Simulation summary

crystal & space group & case & method & remark & result \\
\hline
ordered Ga₀.₂Al₀.₈Sb & Imm2 & antisite Sb on the Ga sublattice (Sb_Ga) & r²SCAN+rVV10 with HSE06 band edges & - & transition level ε(+1/+2) measured from the VBM 0.42 eV; transition level ε(+1/+2) measured down from the CBM 1.18 eV; transition level ε(0/+1) measured from the VBM 0.84 eV; transition level ε(0/+1) measured down from the CBM 0.76 eV; transition level ε(-2/0) measured from the VBM 1.53 eV; transition level ε(-2/0) measured down from the CBM 0.07 eV \\
Ca₆GaN₅ & P6₃/mcm & antisite Ga on the Ca sublattice (Ga_Ca) & DD-RSH-CAM & - & transition level ε(0/+1) measured from the VBM 2.07 eV; transition level ε(0/+1) measured down from the CBM 0.03 eV \\
BaHfSi₃O₉ & P6̄c2 & K-for-Ba substitution (K_Ba) & r²SCAN with HSE06 band edges & further charges may be stable & transition level ε(-1/0) measured from the VBM 1.33 eV; transition level ε(-1/0) measured down from the CBM 5.15 eV \\
Na₃NdSc₂Te₆ & C2/m & Zr-for-Sc substitution (Zr_Sc) & r²SCAN+rVV10 with HSE06 band edges & 4f levels left out & transition level ε(0/+1) measured from the VBM 0.99 eV; transition level ε(0/+1) measured down from the CBM 0.53 eV; transition level ε(-1/0) measured from the VBM 1.36 eV; transition level ε(-1/0) measured down from the CBM 0.16 eV \\
pseudowollastonite-type BaGeO₃ & - & Co-for-Ge substitution (Co_Ge), 8f site at (0.12, 0.46, 0.25) & r²SCAN with HSE06 band edges & - & transition level ε(-2/-1) measured from the VBM 4.92 eV; transition level ε(-2/-1) measured down from the CBM 0.50 eV \\
CdC₄N₂H₄Cl₂ & C2/m & C monovacancy (V_C) & r²SCAN+rVV10 with HSE06 band edges & - & transition level ε(+1/+2) measured from the VBM 0.22 eV; transition level ε(+1/+2) measured down from the CBM 3.63 eV; transition level ε(0/+1) measured from the VBM 1.59 eV; transition level ε(0/+1) measured down from the CBM 2.26 eV; transition level ε(-1/0) measured from the VBM 3.30 eV; transition level ε(-1/0) measured down from the CBM 0.55 eV \\
LaY3O6 & C2 & Mg on Y's site, site 4c at 0.24 0.28 0.74 & r²SCAN with HSE06 band edges & - & transition level ε(-1/0) measured from the VBM 1.12 eV; transition level ε(-1/0) measured down from the CBM 4.07 eV \\
Ba₇Zr(BO₃)₆ & R3̄ & N-for-O substitution (N_O), 18f site at (0.04, 0.15, 0.38) & r²SCAN with HSE06 band edges & - & transition level ε(0/+1) measured from the VBM 0.73 eV; transition level ε(0/+1) measured down from the CBM 5.01 eV; transition level ε(-1/0) measured from the VBM 2.13 eV; transition level ε(-1/0) measured down from the CBM 3.62 eV \\
Ge₇Si₂₅ & P1 & N-for-Ge substitution (N_Ge), crystallographic site 1a located at 0.87, 0.37, 0.75 & hybrid DFT (HSE06) & further charges may be stable & transition level ε(-1/+1) measured from the VBM 0.54 eV; transition level ε(-1/+1) measured down from the CBM 0.52 eV \\
antifluorite Mg₂C & - & Al-for-Mg substitution (Al_Mg) & hybrid DFT (HSE06) & - & transition level ε(0/+1) measured from the VBM 1.38 eV; transition level ε(0/+1) measured down from the CBM 0.02 eV \\
gamma-TeO₂ & - & Sn-for-Te substitution (Sn_Te) & r²SCAN with HSE06 band edges & further charges may be stable & transition level ε(-1/0) measured from the VBM 2.13 eV; transition level ε(-1/0) measured down from the CBM 2.11 eV; transition level ε(-2/-1) measured from the VBM 2.19 eV; transition level ε(-2/-1) measured down from the CBM 2.06 eV \\
SrLuCuS₃ & Cmcm & H in an interstitial position (Hᵢ) & r²SCAN with HSE06 band edges & - & transition level ε(-1/+1) measured from the VBM 1.71 eV; transition level ε(-1/+1) measured down from the CBM 0.56 eV \\